Simulation summary

Q: What does r²SCAN+rVV10 give for Sr3USc2As6 in C2/m?
A: The distance to the convex hull is 53 meV/atom, the cohesion energy is 4.57 eV atom⁻¹, the ρ is 5.63 g/cc and the formation enthalpy with spin-orbit coupling is -1.374 eV atom⁻¹.

Q: What does r²SCAN+rVV10 give for C12H14Cu3N16O6 in P-1?
A: The distance to the convex hull is 316 meV/atom, the cohesion energy is 4.66 eV atom⁻¹ and the ρ is 2.10 g/cc.

Q: What does DFT (r2SCAN) give for Bi4NiS7 in C2/m?
A: The distance to the convex hull is 28 meV/atom, the cohesion energy is 3.28 eV atom⁻¹, the ρ is 6.43 g/cc and the formation enthalpy with spin-orbit coupling is -0.303 eV atom⁻¹.

Q: What does DFT (r2SCAN) give for Ca3Al2As4 in Pnnm?
A: The distance to the convex hull is 0.0 meV/atom, the cohesion energy is 3.92 eV atom⁻¹ and the ρ is 3.63 g/cc.
When Ca3Al2As4 (C2/c) is measured, the density is 3.71 g/cm³ (X-ray density, X-ray diffraction).